Calculated properties

When holes in the valence band of Ag2SnSe2S in Cmc2_1, no. 36 is calculated with HSE06 with spin–orbit coupling, the Seebeck coefficient S at T = 600 K and doping concentration 1e+18 cm⁻³ is 683 μV/K, the Seebeck coefficient S at T = 600 K and doping concentration 1e+19 cm⁻³ is 487 μV/K, the Seebeck coefficient S at T = 600 K and doping concentration 1e+20 cm⁻³ is 292 μV/K and the Seebeck coefficient S at T = 600 K and doping concentration 1e+21 cm⁻³ is 118 μV/K.
When electron carriers in Cs2LiAl3F12 in R-3m, no. 166 is calculated with HSE06 with spin–orbit coupling, the Seebeck coefficient S at T = 600 K and doping concentration 1e+18 cm⁻³ is -494 μV/K, the Seebeck coefficient S at T = 600 K and doping concentration 1e+19 cm⁻³ is -299 μV/K and the Seebeck coefficient S at T = 600 K and doping concentration 1e+20 cm⁻³ is -124 μV/K.
We ran r²SCAN with spin–orbit coupling on holes in the valence band of delafossite LaCuO2 in R-3m, no. 166 and found that its Seebeck coefficient S at T = 600 K and doping concentration 1e+18 cm⁻³ is 900 μV/K, its Seebeck coefficient S at T = 600 K and doping concentration 1e+19 cm⁻³ is 702 μV/K, its Seebeck coefficient S at T = 600 K and doping concentration 1e+20 cm⁻³ is 504 μV/K and its Seebeck coefficient S at T = 600 K and doping concentration 1e+21 cm⁻³ is 307 μV/K.
We ran r²SCAN with spin–orbit coupling on electron carriers in AgP3S6 in P2/c, no. 13 and found that its Seebeck coefficient S at T = 600 K and doping concentration 1e+18 cm⁻³ is -711 μV/K, its Seebeck coefficient S at T = 600 K and doping concentration 1e+19 cm⁻³ is -513 μV/K, its Seebeck coefficient S at T = 600 K and doping concentration 1e+20 cm⁻³ is -317 μV/K and its Seebeck coefficient S at T = 600 K and doping concentration 1e+21 cm⁻³ is -141 μV/K.